Calculated properties

MoAlGe (P3212) by DFT (r2SCAN) -> unit cell volume (Z = 3) 134.2 Å³
VSnS4 (Imma) by DFT (r2SCAN) -> unit cell volume (Z = 4) 512.2 Å³
magnesium niobium carbide (MgNb$_{2}$C) (#8) by r2SCAN+SOC -> unit cell volume (Z = 2) 128.1 Å³
Hf2ZnN (R-3m) by vdW-DF-C09 -> unit cell volume (hexagonal axes) 181.6 Å³, number of formula units Z 3
thallium barium niobium oxide (Tl$_{2}$BaNb$_{2}$O$_{7}$) (#12) by r2SCAN+rVV10 -> unit cell volume 365.8 Å³, number of formula units Z 2
simple cubic barium bismuthate by DFT-PBEsol -> unit cell volume (5 atoms) 83.07 Å³
ordered Cd$_{0.125}$Zn$_{0.875}$ (#225) by GAM -> unit cell volume 541.7 Å³, number of atoms in the cell 32, volume per atom 16.93 Å³
ordered Ta$_{0.5}$Nb$_{0.5}$W (#6) by DFT-PBE -> unit cell volume 67.91 Å³, number of atoms in the cell 4